Simulation summary

PET-OMAD-S (machine-learned potential) predicts that B2 CoAl (Pm-3m) (at 3 GPa) has a volume of 11 A^3/atom.

HSE06, with the vacuum from r2SCAN+rVV10 predicts that the (100) surface of Ra2ZnP2 (Ibam) has a surface ionisation potential at the HSE06 level of 2.54 eV and a surface EA (HSE06) of 1.27 eV.

DFT (LDA) predicts that a sheet of SiTe2 (P-3m1) (2 layers) has a cleaving energy of 0.2 J/m².

PBE+D3(BJ) gives Cu2CdSnO4 (C2/m, #12) (-2% equibiaxial strain in (001)) a volume of 14 A^3/atom.

MACE-MPA-0+D3(BJ) (machine-learned potential) gives a sheet of Sn2S3Se (Cm) (2 layers) a cleaving energy of 0.4 J/m².

PBEsol gives SiO2: α-quartz with 1 B and 2 N added, and 1 O and 1 Si removed, structure 47a353 an E_rel (start = 0) of -1.74 eV.

vdW-DF-C09 gives Sr2ZnN2 (I4/mmm, #139) (+0.75% equibiaxial strain in (001)) a calculated bandgap of 0.7 eV.

PBE+D3(BJ) gives 2H-SnS2 (P-3m1) (at 6 GPa) a lowest ω_opt(Γ) (< 0 if imaginary) of 219.9 cm-1.